## barium iron tantalate (Ba2FeTaO6) (Fm-3m), on the lattice of Ba2AlTaO6
HSE results
largest local magnetic moment (spin contribution): 4.182 μB

## intermetallic Sr5CaAg6 (Immm)
r²SCAN results
worst-axis ρ0λ: 13.2 ×10⁻¹⁶ Ω m²

## delafossite cuprous aluminate (R-3m), free holes
HSE06 + spin-orbit coupling results
thermopower at 900 K for a doping level of 1e+18 cm⁻³: 886 μV/K
thermopower at 900 K for a doping level of 1e+19 cm⁻³: 688 μV/K
thermopower at 900 K for a doping level of 1e+20 cm⁻³: 489 μV/K
thermopower at 900 K for a doping level of 1e+21 cm⁻³: 289 μV/K

## Cd2 Mg1 S2 Se1 (Cm)
HSE results
theoretical widest band gap in the vicinity of the Fermi level: 2.435 eV
theoretical HOMO-LUMO energy gap ΔEHL: 2.435 eV

## intermetallic Sc3Hf2Cu3 (Immm)
r²SCAN results
average net Bader charge per Sc atom: 1.47 e
average net Bader charge per Hf atom: 0.04 e
average net Bader charge per Cu atom: -1.50 e

## M'-lutetium tantalate (P2/c), Mg on the Lu site (Mg_Lu)
r2SCAN with HSE06 band edges results
remark: further charges may be stable
ε(−1/0) − Ev: 0.88 eV
Ec − ε(−1/0): 4.87 eV

## NaYCu2Sb2 (P-3m1)
r²SCAN results
avg. Bader vol. (Na): 10.2 Å³
avg. Bader vol. (Y): 16.0 Å³
avg. Bader vol. (Cu): 19.0 Å³
avg. Bader vol. (Sb): 37.0 Å³

## intermetallic MgSn5 (P-62m), +0.75% uniaxial strain along [0001]
OFR2 results
theoretical Eg: 0.00 eV

## copper cadmium vanadium oxide (CuCd2V2O8) (P-1)
r²SCAN results
distance between the nearest vanadium and oxygen atoms: 1.69 angstrom
distance between the nearest copper and oxygen atoms: 1.90 angstrom
distance between the nearest cadmium and oxygen atoms: 2.19 angstrom

## iridium silver telluride (IrAgTe4) (P2/m), at 1 GPa
r²SCAN results
frequency of the lowest Γ-point optical mode (negative values denote imaginary frequencies): 58.13 cm^-1

## intermetallic Ti12Nb6Ir (R-3)
r²SCAN results
avg. Bader vol. (Ti): 14.1 Å³
avg. Bader vol. (Nb): 23.3 Å³
avg. Bader vol. (Ir): 24.4 Å³

## aluminum vanadium chloride (AlVCl6) (C2/c)
r2SCAN+U+rVV10 results
E_hull: 1 meV/atom
theoretical density: 2.67 g/cm^3

## calcium lead aluminum fluoride (Ca2PbAlF9) (P-1)
r2SCAN+rVV10 results
maximum phonon wavenumber: 668 cm^-1
highest LO phonon frequency at Γ: 668 cm^-1
phonon band center: 284 cm^-1
TD derived from the average phonon frequency: 545 K
widest phononic band gap: 68 cm^-1
E_ZPE: 52.8 meV/atom

## Pd2AuZn9 (P4/mmm)
r²SCAN results
absorption cross section per unit volume of a small sphere in water from 400 to 700 nm: 18 μm²/μm³
absorption cross section per unit volume of a small sphere in water from 700 to 1350 nm: 2.5 μm²/μm³

## copper zinc manganese sulfide (CuZn2MnS4) (I-42m)
r²SCAN results
color coordinate L*: 44
CIE a*: 0.00
b* (CIELAB color): -11
C* (CIELAB color): 11

## S3 Se2 Sn3 Te1 (Cm)
rVV10 results
volume: 26.4 Å^3/atom